DFT results

| formula | symmetry | system | functional | remark | result |
|---|---|---|---|---|---|
| LiErO2 | I41/amd | - | r2SCAN shifted to the HSE06 gap | - | ordinary refractive index at 589 nm 1.85; real part of the refractive index for E ∥ c at 589 nm 1.87 |
| MgZrN2 (magnesium zirconium nitride) | R-3m | 300 K | r2SCAN | - | percentage ratio of third-order to harmonic forces under classical thermal sampling 12; Γ_4ph as a percentage of Γ_total for heat-carrying phonons 6; 100 × κC/(κP + κC) 2 |
| Ba2MgCdZn2Se6 | C2/m | +1.6% biaxial strain in the (010) plane | r2SCAN | - | lowest optical phonon frequency at Γ (imaginary shown as negative) 37.69 1/cm; mean electronic dielectric constant ε∞ 5.917; directionally averaged long-wavelength refractive index 2.433 |
| RbScPb | P4/nmm | - | r2SCAN | - | effective mass of holes in the a–b plane 2.1 m_e; effective mass of holes in the c direction 2.8 m_e |
| C16H11NO3 | P-1 | - | r2SCAN + spin-orbit coupling | - | spin splitting of the valence band 0.00 meV; valence-band linear Rashba/Dresselhaus spin-splitting coefficient 0.00 eV Å; spin splitting of the conduction band 0.00 meV; coefficient α of the linear-in-k spin splitting in the conduction band 0.00 eV Å |
| intermetallic Sc12Cu6In | Im-3 | - | r2SCAN | - | free-carrier plasma energy without interband screening 1.63 eV; first (lowest) plasmon energy 12.97 eV; plasmonic figure of merit −ε′/ε″ at 633 nm 0.36; solar absorptance at zero transmittance 41 %; T_vis of a 10 nm film 29 %; mean imaginary dielectric constant ε₂ due to interband transitions at wavelengths of 800 to 2500 nm 44 |
| As3 Sc1 Se4 Te2 | Cm | - | r2SCAN+D3(BJ) | - | mass per unit volume 5.351 g/cm3; average nearest-neighbor distance 2.555 Å; a-axis length 19.86 Å; b-axis lattice constant 3.839 Å; lattice constant c 6.897 Å; angle β between the conventional lattice vectors a and c 96.99 degrees |
| Ca4P2O(110) [I4/mmm]/SrF2(110) [Fm-3m] | - | - | r2SCAN+rVV10 | - | work of separation 0.839 J/m²; shortest interfacial contact distance 2.20 Å; interface dipole 0.322 eV |
| Rb2Li2PuO4 (rubidium lithium plutonium oxide) | C2/m | - | r2SCAN+U | - | volume 15.1 Å^3/atom |
| K2HgSe (potassium mercury selenide) | Fm-3m | - | r2SCAN+rVV10 | - | energy offset between the first and second valence bands 0.49 eV |
| BaSrTi2O6(110) [I4mm] [perovskite (100)]/C(100) [Fd-3m] | - | - | r2SCAN+rVV10 | - | shortest interfacial contact distance 1.41 Å |
| La2CuRuO6 (lanthanum copper ruthenium oxide) | C2/m | - | r2SCAN | - | E_f -2.39 eV atom⁻¹ |
| Fe2CuGe2 (iron copper germanide) | Pmma | - | r2SCAN | - | shear modulus of elasticity 71.8 GPa; Young's modulus 179 GPa; Poisson's ratio (μ) 0.25; mass per unit volume 7.88 g/cm3; bulk modulus 119 GPa; universal anisotropy index A^U 0.41 |
| amorphous (Ta2O5)0.333(TiO2)0.467(PbO)0.2 | - | - | r2SCAN+rVV10 | a learned potential made the glass | Born effective charge averaged over O atoms -2.54 e; Born effective charge averaged over Pb atoms 3.34 e; Born effective charge averaged over Ta atoms 6.20 e; Born effective charge averaged over Ti atoms 5.01 e |
| BiMnGeO5 | C2/c | - | r2SCAN+U | - | Vzz(Bi) -44.7 ×10²¹ V/m²; quadrupole asymmetry parameter for bismuth 0.53; absolute value of the nuclear quadrupole coupling constant of bismuth 457 MHz; maximum bismuth nuclear quadrupole resonance (NQR) frequency 74.3 MHz; Vzz(Mn) -1.48 ×10²¹ V/m²; quadrupole asymmetry parameter for manganese 0.63 |
| aluminogermanate sodalite Na4Al3Ge3O12Br | - | - | r2SCAN | signs depend on the cell's orientation | NLO coefficient d14 0.70 pm/V |
| Zr2Ti | Cmcm | - | r2SCAN | - | mean net atomic charge of Zr from Bader analysis 0.00 e; mean net atomic charge of Ti from Bader analysis -0.01 e |
| intermetallic Sc2IrPtAl4 | Amm2 | - | r2SCAN | - | Al 3p PDOS per atom integrated over occupied states 2.3; barycentre of the filled part of the Al 3p band referenced to the Fermi energy -3.29 eV |
| C5HN9O4 | P2_1/c | - | r2SCAN+rVV10 | - | ⟨V_Bader⟩(C) 7.1 Å3; ⟨V_Bader⟩(H) 2.3 Å3; ⟨V_Bader⟩(O) 16.4 Å3; ⟨V_Bader⟩(N) 12.4 Å3 |
| Rb4N2Cl3 | C2/c | - | HSE06 | - | calculated lowest direct bandgap 1.87 eV |
| Cd1 K2 O10 Se2 | P-1 | - | r2SCAN | - | electron effective mass m* 48.00 m_e |
| Ba1 Ge1 O4 Sr1 | P2_1/m | - | r2SCAN | - | O 2p PDOS per atom integrated over occupied states 5.2; mean energy of the filled oxygen 2p states measured from the valence band edge -1.44 eV |
| LaPdZnSi2 | I-4m2 | - | r2SCAN | - | incompressibility 113 GPa |
| aluminium nitride (AlN) | - | H-N pair (H_i–N_i) | r2SCAN | H_i–N_i(-4) may not be converged | metastable (-4/-3) thermodynamic transition level above the valence band edge 4.05 eV |